First-principles data

MgWO4 in I41/a
functional: PBEsol
remark: doubtful: two programs disagree under PBEsol
optical anisotropy Δn (n_e − n_o): 0.029